Task: estimate the Boltzmann equation in PET-MAD, on a structure that the potential relaxed and DFT didn't result for CdZrO3 (R3c) (temperature: 300).
Answer: relative coherence contribution to the lattice thermal conductivity at room temperature (BTE, machine-learned potential) 9 %, MLIP-BTE ratio of four-phonon to total scattering for heat-conducting modes at room temperature 14 % and cutoff MFP giving half of the total lattice thermal conductivity at room temperature by the BTE with a machine-learned force field 29.2 nm

Q: What does Boltzmann equation in PET-MAD, on a structure that the potential relaxed and DFT didn't give for PbHg2Se2Br2 (I212121) (temperature: 300)?
A: The relative coherence contribution to the lattice thermal conductivity at room temperature (BTE, machine-learned potential) is 29 %, the MLIP-BTE ratio of four-phonon to total scattering for heat-conducting modes at room temperature is 15 % and the cutoff MFP giving half of the total lattice thermal conductivity at room temperature by the BTE with a machine-learned force field is 10.4 nm.

Q: What does Boltzmann equation in PET-MAD, on a structure that the potential relaxed and DFT didn't give for LiReN2 (P63/mmc) (temperature: 300)?
A: The relative coherence contribution to the lattice thermal conductivity at room temperature (BTE, machine-learned potential) is 0.0 %, the MLIP-BTE ratio of four-phonon to total scattering for heat-conducting modes at room temperature is 8 % and the cutoff MFP giving half of the total lattice thermal conductivity at room temperature by the BTE with a machine-learned force field is 44.6 nm.

Q: What does Boltzmann equation in PET-MAD, on a structure that the potential relaxed and DFT didn't give for Rb2SbP (P212121) (temperature: 300)?
A: The relative coherence contribution to the lattice thermal conductivity at room temperature (BTE, machine-learned potential) is 17 %, the MLIP-BTE ratio of four-phonon to total scattering for heat-conducting modes at room temperature is 12 % and the cutoff MFP giving half of the total lattice thermal conductivity at room temperature by the BTE with a machine-learned force field is 12.1 nm.

Task: estimate the Boltzmann equation in PET-MAD, on a structure that the potential relaxed and DFT didn't result for K2InSb2 (Pnma) (temperature: 300).
Answer: relative coherence contribution to the lattice thermal conductivity at room temperature (BTE, machine-learned potential) 32 %, MLIP-BTE ratio of four-phonon to total scattering for heat-conducting modes at room temperature 15 %, cutoff MFP giving half of the total lattice thermal conductivity at room temperature by the BTE with a machine-learned force field 9.4 nm, lattice thermal conductivity along the a axis at room temperature from the Boltzmann transport equation with a machine learning interatomic potential 0.34 W/mK, κ_L along b at room temperature (BTE, MLIP) 0.30 W/mK and κ_L along c at room temperature (MLIP-BTE) 0.26 W/mK

Task: estimate the Boltzmann equation in PET-MAD, on a structure that the potential relaxed and DFT didn't result for Ag2TaSbO6 (R-3) (temperature: 300).
Answer: relative coherence contribution to the lattice thermal conductivity at room temperature (BTE, machine-learned potential) 5 %, MLIP-BTE ratio of four-phonon to total scattering for heat-conducting modes at room temperature 9 % and cutoff MFP giving half of the total lattice thermal conductivity at room temperature by the BTE with a machine-learned force field 16.9 nm

Q: What does Boltzmann equation in PET-MAD, on a structure that the potential relaxed and DFT didn't give for MgBr2 (Pnnm) (temperature: 300)?
A: The relative coherence contribution to the lattice thermal conductivity at room temperature (BTE, machine-learned potential) is 7 %, the MLIP-BTE ratio of four-phonon to total scattering for heat-conducting modes at room temperature is 13 % and the cutoff MFP giving half of the total lattice thermal conductivity at room temperature by the BTE with a machine-learned force field is 7.9 nm.

Task: estimate the Boltzmann equation in PET-MAD, on a structure that the potential relaxed and DFT didn't result for In2Se3 (P21/m) (temperature: 300).
Answer: relative coherence contribution to the lattice thermal conductivity at room temperature (BTE, machine-learned potential) 8 %, MLIP-BTE ratio of four-phonon to total scattering for heat-conducting modes at room temperature 12 % and cutoff MFP giving half of the total lattice thermal conductivity at room temperature by the BTE with a machine-learned force field 14.2 nm

Q: What does Boltzmann equation in PET-MAD, on a structure that the potential relaxed and DFT didn't give for orthorhombic RuTe2 (temperature: 300)?
A: The relative coherence contribution to the lattice thermal conductivity at room temperature (BTE, machine-learned potential) is 0.0 %, the MLIP-BTE ratio of four-phonon to total scattering for heat-conducting modes at room temperature is 6 % and the cutoff MFP giving half of the total lattice thermal conductivity at room temperature by the BTE with a machine-learned force field is 54.2 nm.

Task: estimate the Boltzmann equation in PET-MAD, on a structure that the potential relaxed and DFT didn't result for monoclinic LiBO2 (temperature: 300).
Answer: relative coherence contribution to the lattice thermal conductivity at room temperature (BTE, machine-learned potential) 6 %, MLIP-BTE ratio of four-phonon to total scattering for heat-conducting modes at room temperature 18 % and cutoff MFP giving half of the total lattice thermal conductivity at room temperature by the BTE with a machine-learned force field 15.3 nm

Q: What does Boltzmann equation in PET-MAD, on a structure that the potential relaxed and DFT didn't give for ThCu2P2 (P-3m1) (temperature: 300)?
A: The relative coherence contribution to the lattice thermal conductivity at room temperature (BTE, machine-learned potential) is 3 %, the MLIP-BTE ratio of four-phonon to total scattering for heat-conducting modes at room temperature is 20 % and the cutoff MFP giving half of the total lattice thermal conductivity at room temperature by the BTE with a machine-learned force field is 19.7 nm.

Q: What does Boltzmann equation in PET-OMat, on a structure that the potential relaxed and DFT didn't give for Ba2CeO4 (Pbam) (temperature: 300)?
A: The relative coherence contribution to the lattice thermal conductivity at room temperature (BTE, machine-learned potential) is 9 %, the MLIP-BTE ratio of four-phonon to total scattering for heat-conducting modes at room temperature is 6 % and the cutoff MFP giving half of the total lattice thermal conductivity at room temperature by the BTE with a machine-learned force field is 21.2 nm.